DFT results

a-PTe$_9$
functional: r²SCAN+rVV10
remark: a learned potential made the glass; this method failed its lab check; its conductivities tend to be low
Allen-Feldman thermal conductivity at 300 K: 0.150 W/(m K)
thermal diffusivity at 300 K: 0.131 mm²/s

K1 Rb1 S4 Sb2(100) surface in No. 5, thickness t = 11.4 Å
functional: HISS
surface electron affinity: 2.78 eV

3C-silicon carbide in F$\bar{4}$3m, #216, aluminum-on-silicon substitution complexed with a carbon antisite on the silicon site
functional: hybrid DFT (HSE06)
binding energy (positive if they attract) (Al_Si(-1) + C_Si(0) → Al_Si–C_Si(-1)): -0.01 eV

orthorhombic Ga$_3$PdPt$_2$LaCa$_2$ in Amm2, #38, 6 GPa
functional: HSE12
density of states within about 0.2 eV of the Fermi level: 0.388 states/eV per atom